Simulation summary

r²SCAN predicts that CsCd4Bi3 (P4/mmm, No. 123) has a volume of the unit cell (8 atoms) of 274.9 Å³ and a volume per atom of 34.36 Å³. MACE-MPA-0 (machine-learned potential) gives FeZnTe2 (P-4m2, No. 115) a volume of the unit cell of 115.8 Å³ and a number of atoms in the cell of 4. r2SCAN+D4 gives GaSe4Cl3 (P1) a volume of the unit cell (16 atoms) of 494.1 Å³. r²SCAN predicts that W3Co2Al3 (P-62m, No. 189) has a volume of the unit cell of 114.0 Å³ and a number of atoms in the cell of 8. r²SCAN gives Mg3Pd12In (P4/mmm, No. 123) a volume of the unit cell of 246.2 Å³, a number of atoms in the cell of 16 and a volume per atom of 15.39 Å³. r²SCAN gives MgCd3Te4 (P3m1, No. 156) a volume of the unit cell of 279.3 Å³ and a number of atoms in the cell of 8. PET-OMAD-S+D3(BJ) (machine-learned potential) predicts that KRb3Cd2Cl4Br4 (Amm2) has a volume of the unit cell (28 atoms) of 856.9 Å³ and a volume per atom of 30.60 Å³. PBEsol gives Hg6S3Se2Te (R3m) a volume of the unit cell (hexagonal axes) of 1006 Å³ and a number of atoms in the cell of 36. LDA+U predicts that GeTiO4 (P-6m2) has a volume of the unit cell of 272.5 Å³, a number of atoms in the cell of 12 and a volume per atom of 22.71 Å³. r²SCAN gives HfZr2C3 (P-3m1, No. 164) a volume of the unit cell (6 atoms) of 77.28 Å³ and a volume per atom of 12.88 Å³. PBEsol predicts that InAl4NAs4 (R3m, No. 160) has a volume of the unit cell (hexagonal axes, Z = 3) of 634.9 Å³. PBE gives K2MnO2 (Ibam, No. 72) a volume of the unit cell of 350.4 Å³ and a number of atoms in the cell of 20. PBEsol predicts that W15Co (Pm-3m) has a volume of the unit cell of 247.1 Å³ and a number of formula units Z of 1. LDA gives NiCu5 (C2/m) a volume of the unit cell of 127.6 Å³ and a number of formula units Z of 2. r²SCAN predicts that AgAlAsCl7 (P63mc) has a volume of the unit cell (20 atoms) of 593.6 Å³ and a volume per atom of 29.68 Å³. PBEsol predicts that Sc8TeO3 (I4mm) has a volume of the unit cell (Z = 2) of 446.3 Å³.